Computed values

We ran r2SCAN+rVV10 on C$_{15}$H$_{14}$ClN$_{3}$O$_{5}$ (space group P-1) and found that its ΔE$_{hull}$ is 360 meV/atom, its cohesion energy is 4.89 eV/atom and its crystallographic density D$_{x}$ is 1.63 g/cm^3. We ran r2SCAN+rVV10 on KTlCdGeTe$_{4}$ (space group I222) and found that its occupation n_5p per Te atom is 4.5 and its band center ε_5p − E$_{VBM}$ of occupied Te states is -1.71 eV. When the Hf$_{3}$Mo/HfO$_{2}$ interface is calculated with r2SCAN with HSE06 band edges (remark: a learned potential made the glass; doubtful), the barrier height Φ$_{Bp}$ is 4.36 eV. When MgHfRhCu (space group F-43m) is calculated with r²SCAN, the computed bandgap energy is 0.0 eV.